Q: What does DD-RSH-CAM give for N substituting for S (N<sub>S</sub>) in CuHg<sub>2</sub>AlS<sub>4</sub> [I-4, tetragonal]?
A: The (0/-1) defect level above the top of the valence band is 1.52 eV and the (0/-1) defect level below the bottom of the conduction band is 0.26 eV.

Q: What does PBE0 give for La substituting for Ca paired with La substituting for Ca (La<sub>Ca</sub>–La<sub>Ca</sub>) in alpha-CaF<sub>2</sub> (remark: the host may rearrange around La_Ca–La_Ca(-1))?
A: The (0/-1) defect level above the top of the valence band is 8.96 eV.

Task: estimate the r2SCAN with HSE06 band edges result for the Hf self-interstitial (Hf<sub>i</sub>) in rutile HfO<sub>2</sub> (remark: further charges may be stable).
Answer: (+1/0) defect level above the top of the valence band 4.67 eV, (+1/0) defect level below the bottom of the conduction band 0.97 eV, (0/-1) defect level above the top of the valence band 5.15 eV and (0/-1) defect level below the bottom of the conduction band 0.49 eV

Q: What does r2SCAN with HSE06 band edges give for Si substituting for Ga (Si<sub>Ga</sub>) in Ga<sub>27</sub>As<sub>26</sub>N [P1, triclinic] (1a position with (x, y, z) = (0.26, 0.52, 0.93))?
A: The (+1/0) defect level above the top of the valence band is 1.06 eV and the (+1/0) defect level below the bottom of the conduction band is 0.01 eV.

Task: estimate the HSE06 result for Sn substituting for Si (Sn<sub>Si</sub>) in a-LaSiO (atomic ratio La:Si:O = 18.2:18.2:63.6) (averaged over sites) (remark: this method failed its lab check; a learned potential made the glass; the carrier often lies away from the defect).
Answer: (+1/0) defect level above the top of the valence band 0.98 eV and (+1/0) defect level below the bottom of the conduction band 4.86 eV

Task: estimate the HSE06 result for Mg substituting for Cu (Mg<sub>Cu</sub>) in SrCuScS<sub>3</sub> [Cmcm, orthorhombic].
Answer: (+1/0) defect level above the top of the valence band 1.85 eV and (+1/0) defect level below the bottom of the conduction band 0.04 eV

Q: What does r2SCAN+rVV10 with HSE06 band edges give for N substituting for Se (N<sub>Se</sub>) in ordered Hg<sub>0.25</sub>Zn<sub>0.75</sub>Se [Pmn2<sub>1</sub>, orthorhombic] (Wyckoff position 4b at (0.24, 0.66, 0.36))?
A: The (0/-1) defect level above the top of the valence band is 0.06 eV and the (0/-1) defect level below the bottom of the conduction band is 1.63 eV.

Task: estimate the HSE06 result for Zr substituting for Y (Zr<sub>Y</sub>) in hexagonal YInO<sub>3</sub> [P6<sub>3</sub>cm, hexagonal] (2a position with (x, y, z) = (0, 0, 0)).
Answer: (+1/0) defect level above the top of the valence band 3.56 eV and (+1/0) defect level below the bottom of the conduction band 0.03 eV

Q: What does DD-RSH-CAM give for interstitial H in In7AlAs8 [F-43m]?
A: The (+1/0) defect level above the top of the valence band is 0.78 eV and the (+1/0) defect level below the bottom of the conduction band is 0.00 eV.

Task: estimate the HSE06 result for C substituting for P (C<sub>P</sub>) in ordered Ca<sub>3</sub>BiAs<sub>0.5</sub>P<sub>0.5</sub> [P2<sub>1</sub>/c, monoclinic] (remark: further charges may be stable).
Answer: (0/-1) defect level above the top of the valence band 0.61 eV and (0/-1) defect level below the bottom of the conduction band 0.76 eV

Task: estimate the DD-RSH-CAM result for W on Si's site in HfSiO4 [I41/amd].
Answer: (+2/+1) defect level above the top of the valence band 4.06 eV, (+2/+1) defect level below the bottom of the conduction band 4.85 eV, (+1/0) defect level above the top of the valence band 5.67 eV and (+1/0) defect level below the bottom of the conduction band 3.25 eV

Task: estimate the r2SCAN+rVV10 with HSE06 band edges result for N substituting for Se (N<sub>Se</sub>) in Cu<sub>2</sub>CdSiTe<sub>2</sub>Se<sub>2</sub> [Fmm2, orthorhombic].
Answer: (0/-1) defect level above the top of the valence band 0.04 eV and (0/-1) defect level below the bottom of the conduction band 1.14 eV